Within r2SCAN+rVV10, Fe(110) on B-ended ZrB2(0001) (aluminium diboride structure) is found to have a separation work of 5.62 J m-2, an adhesion work (no more than twice the surface energy of the metal) of 5.62 J m-2, an angle of contact of 11 deg and an equilibrium interface separation d_eq of 1.70 Å. Within evGW0@r2SCAN, Al2AsInSb2 (P3m1, #156) is found to have a calculated smallest valence-to-conduction band gap at the same k-point of 0.654 eV.